Compound & Symmetry & Theory & Phonon energy at 50% accumulation of the 77 K electrical resistivity [meV] \\
\hline
LuB₂C₂ & P4/mbm, no. 127 & r2SCAN & 13 \\
A15 Mo₃Si & - & r2SCAN & 23 \\
ordered W₀.₅Mo₀.₅ & Cmmm, no. 65 & PBEsol with spin–orbit coupling & 20 \\
ScTeS & Cmcm, no. 63 & PBEsol with spin–orbit coupling & 9.9 \\
Ca₃AuIn₃Ge₂ & P-62m, no. 189 & r2SCAN & 12 \\
ScNiZn & Cmcm, no. 63 & r2SCAN & 16 \\
Sc₅SiS₄ & I4/m, no. 87 & r2SCAN & 21 \\
Ba2CuAu & Pmc21 & r2SCAN & 7.0 \\